{"compound": "SrSb2O6(10-11) (P-31m)/Nb2O5(100) (C2/c)", "method": "r2SCAN+rVV10", "ideal work of separation (W_sep) [J m⁻²]": 1.28, "minimum atom–atom distance between film and substrate [Å]": 2.00, "interfacial dipole energy [eV]": -0.749}
{"compound": "Li(100) (Im-3m)/Ti3AlC(100) (Pm-3m)", "method": "r2SCAN+rVV10", "ideal work of separation (W_sep) [J m⁻²]": 1.72, "minimum atom–atom distance between film and substrate [Å]": 1.98, "work function difference (film minus the substrate) [eV]": -1.37}
{"compound": "Pnma NiGe(001) on Im-3m Ta(110)", "method": "r2SCAN+rVV10", "ideal work of separation (W_sep) [J m⁻²]": 3.70, "minimum atom–atom distance between film and substrate [Å]": 2.51, "work function difference (film minus the substrate) [eV]": -0.376}
{"compound": "Ga2O3(100) (C2/m)/Ga4GeO8(001) (C2/m)", "method": "r2SCAN+rVV10", "ideal work of separation (W_sep) [J m⁻²]": 1.51, "minimum atom–atom distance between film and substrate [Å]": 1.86, "interfacial dipole energy [eV]": -1.22}
{"compound": "NdSe(100) (Fm-3m)/W(100) (Im-3m)", "method": "r2SCAN+rVV10", "ideal work of separation (W_sep) [J m⁻²]": 2.18, "minimum atom–atom distance between film and substrate [Å]": 2.61, "work function difference (film minus the substrate) [eV]": -1.91}
{"compound": "WS2(0001) (P63/mmc)/GeO2(10-10) (P3121)", "method": "r2SCAN+rVV10", "ideal work of separation (W_sep) [J m⁻²]": 0.265}
{"compound": "Ag(110) (Fm-3m)/LaGaO3(100) (Pnma)", "method": "r2SCAN+rVV10", "remark": "this method failed a lab check: work of separation", "ideal work of separation (W_sep) [J m⁻²]": 0.976}
{"compound": "Pca21 PtGeSe(010) on Fm-3m NiO(100)", "method": "r2SCAN+rVV10", "ideal work of separation (W_sep) [J m⁻²]": 0.78, "minimum atom–atom distance between film and substrate [Å]": 2.60, "interfacial dipole energy [eV]": 0.33}
{"compound": "Sb(0001) (R-3m)/AuI(001) (P42/ncm)", "method": "r2SCAN+rVV10", "remark": "this method failed a lab check: work of separation", "ideal work of separation (W_sep) [J m⁻²]": 0.22}
{"compound": "Fm-3m ScS(100) on Fd-3m Ge(100)", "method": "r2SCAN+rVV10", "remark": "this method failed a lab check: work of separation", "ideal work of separation (W_sep) [J m⁻²]": 1.12}
{"compound": "ScSb(100) (Fm-3m)/Co2Si(001) (Pnma)", "method": "r2SCAN+rVV10", "ideal work of separation (W_sep) [J m⁻²]": 2.15, "minimum atom–atom distance between film and substrate [Å]": 2.46, "work function difference (film minus the substrate) [eV]": -0.51}
{"compound": "Y2BiO2(101) (I4/mmm)/FeCo(110) (Pm-3m)", "method": "r2SCAN+rVV10", "ideal work of separation (W_sep) [J m⁻²]": 1.98, "minimum atom–atom distance between film and substrate [Å]": 2.01, "work function difference (film minus the substrate) [eV]": -1.13}
{"compound": "P63/mmc WB2(0001) on Pmc21 InGaN2(100) [wurtzite (11-20)]", "method": "r2SCAN+rVV10", "remark": "this method failed a lab check: work of separation", "ideal work of separation (W_sep) [J m⁻²]": 3.74}
{"compound": "Ca2Al2O5(010) (Ima2)/FeAs2(010) (Pnnm)", "method": "r2SCAN+rVV10", "ideal work of separation (W_sep) [J m⁻²]": 1.09, "minimum atom–atom distance between film and substrate [Å]": 2.12, "interfacial dipole energy [eV]": -0.294}
{"compound": "LaOCl(001) (P4/nmm)/Mg2NF(001) (I41/amd)", "method": "r2SCAN+rVV10", "ideal work of separation (W_sep) [J m⁻²]": 0.61, "minimum atom–atom distance between film and substrate [Å]": 2.77, "interfacial dipole energy [eV]": 0.92}
{"compound": "NiAl(110)/CaO(001) (rock salt structure)", "method": "r2SCAN+rVV10", "remark": "this method failed a lab check: a work of adhesion's change between two substrates", "separation work [J m⁻²]": 1.00, "work of adhesion (lesser of the work of separation and twice the metal surface energy) [J m⁻²]": 1.00, "Young–Dupré contact angle [degrees]": 120}